Calculated properties

We ran NEVPT2 on trirutile magnesium antimonate and found that its energy of Ni²⁺'s ³T1(F) band is 1.79 eV and its energy of Ni²⁺'s ³T1(P) band is 3.39 eV.